Calculated properties

r2SCAN+rVV10 run on amorphous (SiO2)0.947(B2O3)0.053 (remark: a learned potential made the glass) finished: cv (harmonic, 500 K) = 0.985 J/g·K, cv (harmonic, 600 K) = 1.05 J/g·K
r2SCAN and r2SCAN+rVV10 run on monoclinic HgMg2Te3 (Cc, No. 9) (remark: signs depend on the cell's orientation) finished: ionic contribution to the Pockels coefficient r33 = 3.79 pm/V, ionic contribution to the Pockels coefficient r21 = 2.29 pm/V, ionic contribution to the Pockels coefficient r62 = 1.72 pm/V, ionic contribution to the Pockels coefficient r11 = -1.46 pm/V, ionic contribution to the Pockels coefficient r23 = -1.63 pm/V, ionic contribution to the Pockels coefficient r51 = -1.55 pm/V
BEEF-vdW run on tetragonal Pd6MnMg (I4mm, No. 107) finished: magnetization M = 0.60 Bohr magnetons per atom
r²SCAN run on K2SrPbO4 (P2/m) finished: average K Bader charge = 0.82 e, average Sr Bader charge = 1.57 e, average Pb Bader charge = 1.94 e, average O Bader charge = -1.29 e
r2SCAN+U run on triclinic Ta2Fe2LaSr3O12 (P1, No. 1) finished: splitting between the top valence band and the next same-spin band = 1.16 eV
r²SCAN run on monoclinic Ti2Tl2O7 (C2/m, No. 12) finished: average Tl Bader charge = 1.72 e, average Ti Bader charge = 2.29 e, average O Bader charge = -1.14 e
r²SCAN run on YScAl6 (P4/mmm) finished: density of electronic states g(E) within roughly 0.2 eV on either side of the Fermi level = 0.293 states/eV per atom
r2SCAN+rVV10 run on orthorhombic ZnCd2Te2Se (Cmc21, No. 36), Cu in an interstitial position (remark: may include the filling of a band) finished: binding energy of a single interstitial Cu atom = -2.28 eV
r²SCAN run on YGaSi (Imma) finished: DOS at EF = 0.17 per eV per atom
r2SCAN+rVV10 with HSE06 band edges run on tetragonal Cu2ZnSnSe4(001) on top of trigonal Si3N4(10-10) finished: VBO (Cu2ZnSnSe4 relative to Si3N4) = 1.48 eV, CBO (Cu2ZnSnSe4 relative to Si3N4) = -3.90 eV
r²SCAN run on tetragonal CuTiBaAs2 (I-4m2, No. 119), dilute P dopant (remark: it replaces As; with a chemical potential of -0.74 eV for the replaced atom) finished: E_sol relative to the pure solute element = -0.93 eV
r2SCAN+rVV10 run on Au(001)/rhombohedral trifluoride-type AlF3(10−10) finished: vertical distance across the interface = 2.55 Å
r²SCAN run on orthorhombic ZrBa2O3 (Immm, No. 71) finished: DOS at EF = 0.12 per eV per atom
HSE run on dehydroxylated pyrophyllite (Al2Si4O11), Al self-interstitial finished: acceptor level (0/-1) above Ev = 5.44 eV, acceptor level (0/-1) below Ec = 0.67 eV
r²SCAN run on orthorhombic In2AuNi (Imm2, No. 44) finished: imaginary dielectric function ε2 (interband only) at 0.5 eV = 47, imaginary dielectric function ε2 (interband only) at 0.75 eV = 22, imaginary dielectric function ε2 (interband only) at 1 eV = 19, imaginary dielectric function ε2 (interband only) at 1.25 eV = 28, imaginary dielectric function ε2 (interband only) at 1.5 eV = 24, imaginary dielectric function ε2 (interband only) at 2 eV = 16
a dielectric-dependent hybrid + SOC run on SrHfO3/KNbO3 on KNbO3(001) (remark: this method failed a lab check: barrier for electrons) finished: CBO (KNbO3 relative to SrHfO3) = -3.054 eV